MACE-MPA-0 (machine-learned potential) run on AlIn3O6 (Cm) finished: volume of the conventional unit cell = 250.5 Å³, number of formula units Z = 2
r²SCAN+U run on NiNb2O6 (P42/mnm) finished: unit-cell volume (18 atoms) = 203.8 Å³
r²SCAN run on hexagonal Fe12Y2As7 (No. 174) finished: unit cell volume = 312.5 Å³, number of formula units Z = 1
r²SCAN+rVV10 run on orthorhombic Ni2La2Ca (No. 65) finished: volume of the conventional unit cell = 262.0 Å³, number of formula units Z = 2, volume per atom = 26.20 Å³
r²SCAN run on tetragonal Al2CdZr (No. 123) finished: cell volume (4 atoms) = 73.36 Å³
r²SCAN run on hexagonal Mo6InRbSe6 (No. 174) finished: unit cell volume = 332.2 Å³, number of atoms in the cell = 14, volume per atom = 23.73 Å³
BLYP run on AlB2-type WB2 (P6/mmm) finished: cell volume = 27.68 Å³, number of formula units Z = 1
LDA run on monoclinic ZnCd3S3Te (No. 6) finished: unit cell volume = 194.9 Å³, number of formula units Z = 1